Simulation summary

compound & space group & method & result \\
\hline
Lu$_{2}$SbTe & Fd$\bar{3}$m & DFT (PBEsol) & cell volume V 1719 Å³; number of atoms in the cell 64 \\
NaNbF$_{6}$ & R$\bar{3}$ & DFT (r2SCAN) & unit cell volume (hexagonal axes) 416.6 Å³; number of atoms in the cell 24 \\
NaIO$_{3}$ & Pm$\bar{3}$m & PET-OMat-S (machine-learned potential) & unit cell volume (5 atoms) 71.27 Å³ \\
Ta$_{2}$CoSi$_{2}$ & Immm & DFT (r2SCAN) & cell volume 138.2 Å³; number of atoms in the cell 10 \\
Hf$_{2}$O & P4$_{2}$/mnm & DFT (PBEsol) & unit cell volume 90.76 Å³; number of formula units Z 2; volume per atom 15.13 Å³ \\
MgPbS$_{2}$ & C2/m & DFT (r2SCAN) & unit cell volume (Z = 6) 530.9 Å³ \\
TaPtGa & F-43m & vdW-DF-C09 & unit cell volume 216.8 Å³; number of atoms in the cell 12 \\
MgAl & R$\bar{3}$m & DFT (PBE) & unit cell volume (hexagonal axes, Z = 3) 117.3 Å³ \\
Lu2TlF7 & Cmmm & DFT (r2SCAN) & cell volume V (20 atoms) 326.8 Å³ \\
Al5P4Sb & I-4 & GFN1-xTB (tight binding) & volume of the unit cell 437.0 Å³; number of atoms in the cell 20 \\
PdAuCu$_{2}$In$_{4}$Sn$_{8}$ & C2/m & PET-OMat-S (machine-learned potential) & conventional cell volume 812.3 Å³; number of atoms in the cell 32 \\
CoTa$_{2}$S$_{6}$ & P$\bar{1}$ & r2SCAN+rVV10 & unit cell volume 371.5 Å³; number of atoms in the cell 18; volume per atom 20.64 Å³ \\
TiCd & P4/nmm & PET-OMat-S (machine-learned potential) & unit cell volume 77.39 Å³; number of atoms in the cell 4 \\
zinc-blende ZnSe & - & DFT-LDA & unit-cell volume 173.6 Å³; number of formula units Z 4 \\
Mg$_{2}$Zn$_{3}$S$_{3}$O$_{2}$ & P1 & AM05 & unit cell volume 164.6 Å³; number of atoms in the cell 10; volume per atom 16.46 Å³ \\
CaSnI$_{4}$ & C2/m & r2SCAN+rVV10 & unit cell volume (Z = 2) 486.7 Å³; volume per atom 40.56 Å³ \\
BaSr7Sn16 & Pm & DFT (PBEsol) & unit cell volume 745.0 Å³; number of atoms in the cell 24 \\
CaZr$_{3}$As$_{4}$ & Pm$\bar{3}$m & DFT (r2SCAN) & unit cell volume 169.9 Å³; number of atoms in the cell 8 \\
D022 TiAl$_{3}$ & - & DFT (r2SCAN) & volume of the conventional unit cell 125.2 Å³; number of atoms in the cell 8 \\
ZrFeNiSi$_{2}$ & I$\bar{4}$m2 & hybrid DFT (HSE06) & cell volume V (Z = 2) 133.4 Å³; volume per atom 13.34 Å³ \\
VIr$_{2}$Zn & P4/mmm & DFT (r2SCAN) & unit cell volume (Z = 1) 54.70 Å³ \\
MoP$_{2}$O$_{7}$ & C2 & r2SCAN+U & unit cell volume (20 atoms) 241.6 Å³ \\
Hg4ZnSe4Te & Imm2 & PET-OMat-S+D3(BJ) (machine-learned potential) & conventional cell volume 583.9 Å³; number of formula units Z 2 \\
zircon-type NbBO$_{4}$ & - & DFT (r2SCAN) & volume of the conventional unit cell (24 atoms) 213.1 Å³ \\
Pb$_{2}$SnSe$_{3}$ & P$\bar{3}$m1 & SevenNet-0 (machine-learned potential) & unit cell volume (6 atoms) 175.9 Å³ \\
NaFe$_{2}$As$_{2}$ & I4/mmm & DFT (r2SCAN) & unit cell volume (10 atoms) 194.0 Å³; volume per atom 19.40 Å³ \\
TaNiGe & Pnma & DFT (r2SCAN) & cell volume (12 atoms) 167.6 Å³ \\
Ge$_{2}$Se$_{5}$ & C2/m & PET-OMat-S (machine-learned potential) & unit-cell volume 386.2 Å³; number of atoms in the cell 14 \\
La$_{2}$BiSb & P4/mmm & TM & unit cell volume 139.3 Å³; number of formula units Z 1 \\
MgZn3O4 & R-3m & SevenNet-l3i5 (machine-learned potential) & unit cell volume (hexagonal axes) 241.3 Å³; number of formula units Z 3 \\
Nb$_{2}$Sn & Cmmm & HISS+SOC & cell volume V 224.4 Å³; number of formula units Z 4; volume per atom 18.70 Å³ \\
Al$_{3}$PAs$_{2}$ & Imm2 & DFT (PBEsol) & volume of the unit cell (Z = 2) 264.8 Å³ \\